Computed values

Q: What does DFT (r2SCAN) give for Sc6Bi2SbSe3 [C2/m, no. 12]?
A: The unit cell volume is 559.8 Å³ and the number of formula units Z is 2.

Task: estimate the DFT (r2SCAN) result for LaTi2Rh [Cmcm, no. 63].
Answer: unit cell volume (Z = 4) 344.2 Å³

Task: estimate the DFT (LDA) result for Mn5Si3C [P6_3/mcm, no. 193].
Answer: unit cell volume 179.3 Å³, number of formula units Z 2 and volume per atom 9.960 Å³

Task: estimate the PET-OMAD-S (machine-learned potential) result for β-Sn.
Answer: unit cell volume 107.1 Å³, number of atoms in the cell 4 and volume per atom 26.78 Å³

Q: What does DFT-PBE give for tetragonal SrTiO3 [I4/mcm]?
A: The unit cell volume is 243.6 Å³, the number of formula units Z is 4 and the volume per atom is 12.18 Å³.

Task: estimate the DFT-PBEsol result for Pt3Zn3Ga2 [Pmm2, no. 25].
Answer: unit cell volume 116.0 Å³ and number of atoms in the cell 8

Q: What does HISS give for MgNbCu2 [Fm-3m, no. 225]?
A: The unit cell volume (16 atoms) is 237.1 Å³.

Q: What does r2SCAN+rVV10 give for CsAu(CN)2 [R-3m, no. 166]?
A: The unit cell volume (hexagonal axes, Z = 6) is 850.0 Å³.

Q: What does DFT-PBEsol give for Cd2Be3Te5 [I-4m2, no. 119]?
A: The unit cell volume is 530.7 Å³, the number of atoms in the cell is 20 and the volume per atom is 26.53 Å³.

Task: estimate the rev-vdW-DF2 result for PdTe2 [P-3m1].
Answer: unit cell volume (Z = 1) 74.08 Å³ and volume per atom 24.69 Å³

Q: What does DFT (r2SCAN) give for Ni3Ti-type TiPd3?
A: The unit cell volume (16 atoms) is 236.2 Å³.

Task: estimate the DFT (LDA) result for fcc Ar.
Answer: unit cell volume (4 atoms) 120.4 Å³

Task: estimate the r2SCAN+rVV10 result for Cs2KPtO2 [Pnnm].
Answer: unit cell volume (Z = 2) 301.1 Å³

Task: estimate the DFT (r2SCAN) result for Ge5TeS9 [P-4, no. 81].
Answer: unit cell volume 1530 Å³ and number of formula units Z 4

Q: What does DFT-PBE give for MgCd2Zn2Te5 [C2/m, no. 12]?
A: The unit cell volume (20 atoms) is 532.2 Å³.

Q: What does DFT (r2SCAN) give for La2PaO3Te2 [P4/nmm, no. 129]?
A: The unit cell volume (Z = 2) is 349.9 Å³.